- PbC2O4 (space group C2/c): r²SCAN+rVV10 unit cell volume 360.5 Å³, number of atoms in the cell 28, volume per atom 12.88 Å³
- tetragonal ZrLiAg (space group P4/nmm, tetragonal): r²SCAN+SOC unit cell volume (Z = 2) 113.2 Å³
- trigonal barium silicide: revPBE unit cell volume 78.95 Å³, number of formula units Z 1, volume per atom 26.32 Å³
- tetragonal Cs2PdCl2F4 (space group I4/mmm, tetragonal): r²SCAN unit cell volume (18 atoms) 408.6 Å³
- monoclinic Zn2Be3Se5 (space group C2, monoclinic): r²SCANh unit cell volume (20 atoms) 383.8 Å³
- Sc8CoAg2 (space group Cm): r²SCAN unit cell volume (Z = 2) 480.0 Å³
- K3SbS3 (space group P213): r²SCAN+rVV10 unit cell volume (28 atoms) 826.8 Å³
- Ta6Ni9Pt2CuCd2 (space group P4mm): r²SCAN unit cell volume (20 atoms) 285.6 Å³
- cubic MgCuP (space group F-43m, cubic): GGA-PBEsol unit cell volume (12 atoms) 192.1 Å³
- tetragonal CeRhPt4Si (space group P4/mmm, tetragonal): GGA-PBEsol unit cell volume 113.5 Å³, number of atoms in the cell 7
- cubic PbCrO3 (space group Pm-3m, cubic): PBEsol+U (remark: not the ground state) unit cell volume (Z = 1) 57.01 Å³
- trigonal La6ZrNbBi10 (space group P-31m, trigonal): r²SCAN unit cell volume 547.4 Å³, number of formula units Z 1